DFT results

crystal  symmetry  method  colour CIELAB (L*)  colour CIELAB (a*)  colour CIELAB (b*)  colour CIELAB (C*)
Sn$_4$IrRuMg$_2$  Amm2, orthorhombic  r2SCAN  75  0.00  1  1